Calculated properties

hexagonal MoS2(0001) deposited on monoclinic PbTi3O7(001); r2SCAN+rVV10 with HSE06 band edges; Ev(film) - Ev(substrate): 1.13 eV; Ec(film) - Ec(substrate): -0.710 eV
Mg2Pd3Ga (space group Cmmm); DFT (r2SCAN); resistivity–mean free path product along the worst axis: 9.97 ×10⁻¹⁶ Ω m²
Mo2GeC (space group P6_3/mmc); DFT (r2SCAN); electronic DOS at the Fermi energy: 0.51 per eV per atom
Ta2Nb9 (space group C2/m); DFT (r2SCAN); average volume per atom: 18.0 Å^3/atom
K2BeSnSe4 (space group I-4); r2SCAN+rVV10 shifted to the HSE06 gap; n∞: 2.34; clamped-ion dielectric permittivity ε(∞): 5.48; 589 nm refractive index: 2.54; birefringence Δn at long wavelengths: 0.168; Δn(589 nm): 0.170; threshold energy for direct absorption of 1 per micrometer: 2.72 eV
KSrBe2(BO3)2F (space group P6_3/m); DFT (r2SCAN); specific isochoric heat capacity cv at T = 298 K: 0.725 J g⁻¹ K⁻¹
SbSe (space group P-3m1); HSE06 with spin-orbit coupling; energy gap Eg from HSE06 with spin-orbit interaction: 0.02 eV; signed inversion gap at the HSE06 level (positive if normal, negative if inverted): -0.34 eV; topological gap (HSE06): 0.00 eV
MgPd2 (space group Pnma); r2SCAN, Reuss's bound at 300 K; r2SCAN Reuss-averaged bulk modulus at 300 K: 119.5 GPa
monoclinic GeAs (space group C2/m); r2SCAN+SOC (remark: The undoped crystal's own electrons and holes change the coefficient by 10 μV/K or more up to 10¹⁹ per cm³ at 900 K, and the second set's often at heavier doping and lower temperature too. Those values hang on the gap, and on giving electrons and holes the same relaxation time. r2SCAN usually makes a gap too narrow. HSE06 gives these bands a gap of 0.93 eV); ratio of electrical conductivity to relaxation time at 600 K without doping: 0.0091 ×10¹⁸ per Ω m s; ratio of electrical conductivity to relaxation time at 900 K without doping: 0.17 ×10¹⁸ per Ω m s
3C-Ag(100)/tetragonal Ca4As2O(001) junction; r2SCAN+rVV10; shortest interatomic distance across the interface: 2.77 Å; interfacial dipole: 1.81 eV
C10H12N2O10Zn2 (space group P2_1/c); r2SCAN+rVV10; Bader partial charge averaged over N sites: -1.30 e; Bader partial charge averaged over H sites: 0.29 e; Bader partial charge averaged over Zn sites: 1.42 e; Bader partial charge averaged over C sites: 0.89 e; Bader partial charge averaged over O sites: -1.27 e
amorphous IGO (In:Ga = 62:38); r2SCAN+rVV10 (remark: a learned potential made the glass; this method failed its lab check; its conductivities tend to be low); Allen-Feldman thermal conductivity at 100 K: 0.447 W m⁻¹ K⁻¹; Allen-Feldman thermal conductivity at 150 K: 0.587 W m⁻¹ K⁻¹; Allen-Feldman thermal conductivity at 200 K: 0.682 W m⁻¹ K⁻¹; Allen-Feldman thermal conductivity at 250 K: 0.748 W m⁻¹ K⁻¹; Allen-Feldman thermal conductivity at 400 K: 0.848 W m⁻¹ K⁻¹; Allen-Feldman thermal conductivity at 500 K: 0.878 W m⁻¹ K⁻¹